Simulation summary

Ga2PAs (P3m1) (+1.12% shear strain between [11-20] and [1-100]) was studied in HSE06, where its lowest zone-center optical phonon frequency (negative if imaginary) equals 43.31 cm⁻¹.

Within HSE06, Sm2O2Se (P-3m1) is found to have an ε_∞ of 4.97, a n of 2.23, a birefringence of 0.005, an electronic zero-frequency reflectivity R(0) of 0.145 and an electronic part of the polarisability (α_el) of 12.7 Å³ per formula unit.

Within HSE06, the melilite-type Na2LiBe2F7 (100) surface (outermost layer LiF, subsurface F, from the bulk band edges) is found to have a surface electron affinity χ of 0.76 eV.

Within r2SCAN, Mg4AuSn (Pnma) is found to have a DOS(E_F) (with SOC) of 0.34 per eV per atom.

L10 VPt (at 600 K) was studied in r2SCAN (remark: metallic, and in good metals electrons carry most of the heat; by r2SCAN, their part is 56 W/(m K) at 300 K; the lattice part leaves out scattering by electrons, so may be too high), where its κ_L along a equals 12 W/mK, its κ_ph ∥ b equals 12 W/mK and its κ_L along c equals 4.2 W/mK.

Within r2SCAN, SmIr4B4 (P42/n) is found to have a K_0 of 249 GPa.

Within r²SCAN+rVV10, Os(10-11) on a MgAl2O4(111) substrate is found to have a minimum interfacial distance of 2.16 Å and a potential step due to the interface dipole of 3.96 eV.

Hf6MoZn5 (Cmmm) was studied in r2SCAN, where its ⟨ε_2^inter⟩ (800–2500 nm) equals 24.

Within r2SCAN, In2AlBAs4 (Amm2) (at 2 GPa) is found to have a lowest zone-center optical phonon frequency (negative if imaginary) of 45.34 cm⁻¹.

Na2TeCl5 (Cmcm) was studied in r²SCAN+rVV10, where its spectral position of the reflectivity minimum equals 400 nm and its R at the reflectance dip equals 12 %.

the Ca2PtP (010) surface (Amm2) (4.3 Å film) was studied in PBEsol, where its WF equals 2.05 eV.

RbNa4Br5 (C2/m) was studied in r²SCAN+rVV10, where its CBM effective mass equals 0.35 m_0.

CaZrGeO5 (P-1) was studied in r2SCAN, where its upper limit of the phonon spectrum equals 882 cm⁻¹, its mean phonon frequency equals 365 cm⁻¹, its equivalent Debye temperature for the first phonon frequency moment equals 701 K, its max. phononic bandgap width equals 0 cm⁻¹, its phonon zero-point energy E_ZP equals 67.9 meV atom⁻¹ and its gravimetric heat capacity at constant volume (298 K) equals 0.533 J/g·K.

Within r²SCAN+U, CoTiTeO6 (P-31c) (at 300 K) is found to have a lattice component of thermal conductivity (κ_l) of 6.6 W/mK, an isotope-pure lattice thermal conductivity (LTC) of 6.6 W/mK, a lattice thermal conductivity at a grain size of 100 nm of 4.5 W/mK, a thermal diffusivity due to phonons of 2.4 mm²/s, a heat capacity at constant volume (C_v) of 2.72 MJ/(m³ K) and an anharmonic phonon linewidth as a percentage of phonon frequency (weighted by heat capacity) of 1.9.

Zn4CrSn3P16O48 (P1) was studied in r2SCAN, where its mass density equals 3.40 g/cm3, its formation energy with respect to competing phases equals 69 meV atom⁻¹ and its atomization energy per atom equals 5.05 eV per atom.

Within r2SCAN, Ti2Fe2RuIrAl2 (P-4m2) is found to have a V_zz at the Ru nucleus of 2.96 ×10²¹ V/m².